First-principles data

formula  space group  functional  cell volume (hexagonal axes) [Å³]  number of formula units Z
Ti₂TaN₃  R32, rhombohedral  MS-B86bl  182.9  3